Simulation summary

Compound & Space group & Method & Result \\
\hline
ThNiSi & I41md & r2SCAN & superconducting critical temperature Tc at μ* = 0.10 3.3 K; superconducting critical temperature Tc at μ* = 0.16 1.5 K \\
KCuRhBr6 & C2, monoclinic & r2SCAN+rVV10 & conduction-band effective mass 21° off the bc-plane normal 5.3 m_0; effective mass of electrons at an angle of 20° to [10−1] 9.2 m_0; electron effective mass along [010] 25 m_0 \\